DFT results

rhombohedral Ca2Rh3Cd (R-3m) by rVV10 → cell volume (hexagonal axes, Z = 3) 356.1 Å³
L21 Fe2CoGa by PBE → unit cell volume (Z = 4) 191.6 Å³
fluorite-type PtSn2 by PBE → cell volume V 281.2 Å³, number of atoms in the cell 12
cubic Ru3Ir5P4 (P-43m) by r2SCAN → unit-cell volume (Z = 1) 169.4 Å³, volume per atom 14.12 Å³
BaCa4Mg5 (P4/mmm) by r2SCAN → unit cell volume 332.4 Å³, number of formula units Z 1
orthorhombic ZnSiSbAs (I2_12_12_1) by HSE06 → cell volume V 392.8 Å³, number of atoms in the cell 16
hexagonal WSbCl (P-6m2) by LDA → cell volume V 119.3 Å³, number of atoms in the cell 6
hexagonal ZrFe6Ge4Si2 (P6/mmm) by HSE12s (remark: doubtful: this method may have relaxed the cell to another structure than the given one) → volume of the conventional unit cell (Z = 1) 192.8 Å³
ZrCo5 (F-43m) by PBEsol → cell volume V (Z = 4) 289.9 Å³
monoclinic Sr2VO(AsO4)2 (Cc) by r²SCAN+U → volume of the unit cell (56 atoms) 728.6 Å³, volume per atom 13.01 Å³
trigonal Na2Al2O(BO3)2 (P-31c) by r2SCAN → unit-cell volume (26 atoms) 306.5 Å³
Co4VO6(PO4) (C2) by r²SCAN+U → unit-cell volume 362.2 Å³, number of atoms in the cell 32
rhombohedral SnGe2Si5 (R3m) by SevenNet-l3i5 (machine-learned potential) → unit-cell volume (hexagonal axes) 549.3 Å³, number of atoms in the cell 24
tetragonal PoAlGaSe4 (I-4) by PBEsol → unit cell volume (Z = 2) 361.8 Å³
cubic CoCu3 (Pm-3m) by PBEsol → unit-cell volume 44.81 Å³, number of formula units Z 1
TlCuHfS3 (Pnma) by r2SCAN → conventional cell volume 516.0 Å³, number of formula units Z 4
trigonal AuCuSnBi (P3m1) by PBEsol → unit cell volume 86.96 Å³, number of atoms in the cell 4
monoclinic SrLu2Mn2O7 (C2/m) by PBE+U → volume of the conventional unit cell 590.9 Å³, number of formula units Z 4, volume per atom 12.31 Å³
cubic La2Pd2O7 (Fd-3m) by r2SCAN → unit cell volume (Z = 8) 1161 Å³, volume per atom 13.19 Å³
SnPt4SSe9 (P3m1) by GFN1-xTB (tight binding) → volume of the unit cell 276.2 Å³, number of atoms in the cell 15
orthorhombic LaPt (Cmcm) by revTPSS → conventional cell volume (Z = 4) 197.6 Å³
tetragonal Ca4PdZn (P4/mmm) by SG4 → conventional cell volume (6 atoms) 170.3 Å³
MgCd2Zn2Se5 (R3m) by HSE06 → unit cell volume (hexagonal axes, 30 atoms) 782.5 Å³
tetragonal CuAuAgIn (P4_2/mmc) by SevenNet-0 (machine-learned potential) → unit-cell volume (Z = 2) 139.6 Å³